[HSE06+D3] KNb3O8 [Cmcm] (remark: the highest of several in any direction): Γ-point LO phonon wavenumber = 1045 cm⁻¹
[revPBE+D3] orthorhombic potassium sulfate (remark: the highest of several in any direction): Γ-point LO phonon wavenumber = 1142 cm⁻¹
[r²SCANh] platinum diselenide [P-3m1] (remark: the highest of several in any direction): Γ-point LO phonon wavenumber = 237 cm⁻¹